Calculated properties

crystal & space group & case & functional & remark & photon energy at which the absorption coefficient reaches 1 μm⁻¹ with spin-orbit coupling [eV] \\
\hline
BiInO3 & Pna21 & gap: HSE06, wavelength: 589, thickness: 500 & r2SCAN with spin-orbit coupling, by independent particles and with the shift to HSE06's gap, where absorption reaches 1 per μm & by direct transitions alone, 0.09 eV above the indirect gap & 3.86 \\